DFT results

r2SCAN run on Hf3TiRh4As4 in Pm finished: volume of the conventional unit cell (12 atoms) = 190.6 Å³, volume per atom = 15.88 Å³
PET-OMat-S (machine-learned potential) run on rhombohedral CaCNP in R3m, no. 160 finished: volume of the conventional unit cell (hexagonal axes) = 245.2 Å³, number of formula units Z = 3